Calculated properties

With r2SCAN+U, we obtain for ZnMnGe2O6 (space group P21/c) a formation energy relative to the convex hull of 22 meV per atom and a mass density of 4.92 g cm⁻³. With r2SCAN+rVV10, we obtain for C5H8NO4Tl (space group P21) a formation energy relative to the convex hull of 94 meV per atom, a cohesive energy of 4.60 eV atom⁻¹, a mass density of 3.21 g cm⁻³ and a formation energy with SOC of -0.598 eV atom⁻¹. Calculations on Cs4Na2BiSb (space group P-6m2) with r2SCAN+rVV10 yield a formation energy relative to the convex hull of 1 meV per atom, a cohesive energy of 1.89 eV atom⁻¹, a mass density of 4.15 g cm⁻³ and a formation energy with SOC of -0.550 eV atom⁻¹. With r2SCAN+rVV10, we obtain for KUH2Br8 (space group P-1) a formation energy relative to the convex hull of 3 meV per atom, a cohesive energy of 3.09 eV atom⁻¹, a mass density of 4.00 g cm⁻³ and a formation energy with SOC of -1.149 eV atom⁻¹. Calculations on Ca3Pb5Br16 (space group Cm) with r2SCAN+rVV10 yield a formation energy relative to the convex hull of 34 meV per atom, a cohesive energy of 3.40 eV atom⁻¹, a mass density of 4.73 g cm⁻³ and a formation energy with SOC of -1.427 eV atom⁻¹. Calculations on LiBaNpF8 (space group I-4) with DFT (r2SCAN) yield a formation energy relative to the convex hull of 35 meV per atom, a cohesive energy of 5.03 eV atom⁻¹, a mass density of 5.12 g cm⁻³ and a formation energy with SOC of -3.681 eV atom⁻¹. Calculations on La3CoGa2O9 (space group P-3m1) with r2SCAN+U yield a formation energy relative to the convex hull of 26 meV per atom and a mass density of 7.38 g cm⁻³. With r2SCAN+U, we obtain for AcNpO4 (space group C2/c) a formation energy relative to the convex hull of 36 meV per atom and a mass density of 9.29 g cm⁻³. With r2SCAN+rVV10, we obtain for C12H22Au2Cl6F4P2 (space group C2/m) a formation energy relative to the convex hull of 184 meV per atom, a cohesive energy of 3.93 eV atom⁻¹, a mass density of 2.61 g cm⁻³ and a formation energy with SOC of -0.385 eV atom⁻¹. With r2SCAN+U, we obtain for LiCuCrF6 (space group C2/c) a formation energy relative to the convex hull of 15 meV per atom and a mass density of 4.15 g cm⁻³. With r2SCAN+U, we obtain for Sr2WMoO6 (space group P21/c) a formation energy relative to the convex hull of 0.0 meV per atom and a mass density of 7.05 g cm⁻³. With r2SCAN+U, we obtain for Ni2Mn3O8 (space group Pmn21) a formation energy relative to the convex hull of 35 meV per atom and a mass density of 5.25 g cm⁻³. With DFT (r2SCAN), we obtain for AcOBr (space group P4/nmm) a formation energy relative to the convex hull of 0.0 meV per atom, a cohesive energy of 5.87 eV atom⁻¹, a mass density of 7.61 g cm⁻³ and a formation energy with SOC of -3.302 eV atom⁻¹. In experiments on it, the density is 7.89 g/cm³ (PbFCl type, X-ray density from lattice constants, X-ray diffraction). With DFT (r2SCAN), we obtain for Cd3SeF4 (space group Cc) a formation energy relative to the convex hull of 56 meV per atom, a cohesive energy of 3.16 eV atom⁻¹ and a mass density of 5.77 g cm⁻³. With DFT (r2SCAN), we obtain for CaIn2ZrO6 (space group R3) a formation energy relative to the convex hull of 62 meV per atom, a cohesive energy of 5.62 eV atom⁻¹ and a mass density of 5.76 g cm⁻³. With r2SCAN+rVV10, we obtain for LiTlIn2I4 (space group P2/m) a formation energy relative to the convex hull of 71 meV per atom, a cohesive energy of 2.60 eV atom⁻¹, a mass density of 5.19 g cm⁻³ and a formation energy with SOC of -0.680 eV atom⁻¹. Calculations on PdBr4Cl (space group P-1) with r2SCAN+rVV10 yield a formation energy relative to the convex hull of 90 meV per atom, a cohesive energy of 2.16 eV atom⁻¹ and a mass density of 4.30 g cm⁻³. Calculations on BaCuV2O7 (space group Pnma) with r2SCAN+U yield a formation energy relative to the convex hull of 0.0 meV per atom and a mass density of 4.43 g cm⁻³. Calculations on K2PdCl4 (space group P4/mmm) with r2SCAN+rVV10 yield a formation energy relative to the convex hull of 0.0 meV per atom, a cohesive energy of 3.31 eV atom⁻¹ and a mass density of 2.76 g cm⁻³. When K2PdCl4 (P4/mmm) is measured, the density is 2.67 g/cm³ (298 K). With r2SCAN+rVV10, we obtain for AgHgSeCl (space group Pbam) a formation energy relative to the convex hull of 14 meV per atom, a cohesive energy of 2.45 eV atom⁻¹, a mass density of 6.81 g cm⁻³ and a formation energy with SOC of -0.471 eV atom⁻¹. With DFT (r2SCAN), we obtain for Sr3SeF3 (space group R-3) a formation energy relative to the convex hull of 78 meV per atom, a cohesive energy of 4.83 eV atom⁻¹ and a mass density of 4.10 g cm⁻³. Calculations on Tutton salt Rb2Cu(SO4)2·6H2O with r2SCAN+U yield a formation energy relative to the convex hull of 0.0 meV per atom and a mass density of 2.61 g cm⁻³. As measured, it has a density of 2.57 g/cm³. With DFT (r2SCAN), we obtain for Sr7Y6SF30 (space group R-3) a formation energy relative to the convex hull of 0.0 meV per atom, a cohesive energy of 5.84 eV atom⁻¹ and a mass density of 4.90 g cm⁻³. Calculations on Cs2AgBr3Cl (space group Amm2) with r2SCAN+rVV10 yield a formation energy relative to the convex hull of 80 meV per atom, a cohesive energy of 2.87 eV atom⁻¹ and a mass density of 3.82 g cm⁻³. Calculations on Al2GeO4F2 (space group Pnma) with DFT (r2SCAN) yield a formation energy relative to the convex hull of 0.0 meV per atom, a cohesive energy of 5.73 eV atom⁻¹ and a mass density of 4.16 g cm⁻³. With r2SCAN+rVV10, we obtain for C7H7IN2O3 (space group P-1) a formation energy relative to the convex hull of 412 meV per atom, a cohesive energy of 4.65 eV atom⁻¹, a mass density of 2.26 g cm⁻³ and a formation energy with SOC of -0.153 eV atom⁻¹. Calculations on RbAu3Se2 (space group P-3m1) with r2SCAN+rVV10 yield a formation energy relative to the convex hull of 24 meV per atom, a cohesive energy of 3.38 eV atom⁻¹, a mass density of 8.30 g cm⁻³ and a formation energy with SOC of -0.417 eV atom⁻¹. Calculations on Mg2FeSbO6 (space group P21/m) with r2SCAN+U yield a formation energy relative to the convex hull of 87 meV per atom, a mass density of 5.17 g cm⁻³ and a formation energy with SOC of -2.187 eV atom⁻¹. With DFT (r2SCAN), we obtain for K2Te4O9 (space group P21/c) a formation energy relative to the convex hull of 0.0 meV per atom, a cohesive energy of 3.75 eV atom⁻¹, a mass density of 4.67 g cm⁻³ and a formation energy with SOC of -1.317 eV atom⁻¹. Calculations on TlAg2MoBr8 (space group P-1) with r2SCAN+U+rVV10 yield a formation energy relative to the convex hull of 9 meV per atom, a mass density of 5.61 g cm⁻³ and a formation energy with SOC of -0.620 eV atom⁻¹. With r2SCAN+U, we obtain for Li2MnSnO4 (space group I-4m2) a formation energy relative to the convex hull of 25 meV per atom, a mass density of 5.02 g cm⁻³ and a formation energy with SOC of -2.066 eV atom⁻¹. With r2SCAN+rVV10, we obtain for Na2AgHgCl5 (space group Cmc21) a formation energy relative to the convex hull of 46 meV per atom, a cohesive energy of 2.75 eV atom⁻¹, a mass density of 4.07 g cm⁻³ and a formation energy with SOC of -1.335 eV atom⁻¹.